WGeSi in Fdd2
functional: GAM
cell volume V (Z = 8): 326.7 Å³
volume per atom: 13.61 Å³

Na3ZnMn2FeSc3O10 in Cm
functional: r²SCAN
cell volume V: 474.8 Å³
number of formula units Z: 2

Sn2Sb4S3Te5 in Pm
functional: rev-vdW-DF2
cell volume V: 416.8 Å³
number of formula units Z: 1
volume per atom: 29.77 Å³

NaH in Fm-3m
functional: HSE06+D3
cell volume V: 100.9 Å³
number of formula units Z: 4

Ca3InP in C2/m
functional: r2SCAN+rVV10
cell volume V: 605.6 Å³
number of formula units Z: 4

NbPtCu4 in F-43m
functional: MS-PBEl
cell volume V (24 atoms): 304.8 Å³

In4GaAs2Sb3 in I-4m2
functional: r²SCAN
cell volume V: 623.1 Å³
number of formula units Z: 2

ZnMnN2 in P1
functional: r²SCAN
cell volume V (16 atoms): 178.9 Å³
volume per atom: 11.18 Å³

Be3AlN3 in R3m
functional: r²SCAN
cell volume V (hexagonal axes): 151.4 Å³
number of atoms in the cell: 21
volume per atom: 7.210 Å³

Hf2ZrRuN4 in P4mm
functional: HISS
cell volume V (8 atoms): 89.64 Å³

YB3C3 in Pmma
functional: PBE
cell volume V: 150.2 Å³
number of atoms in the cell: 14

La5Ru2Zn in I4/mcm
functional: r²SCAN
cell volume V: 889.3 Å³
number of atoms in the cell: 32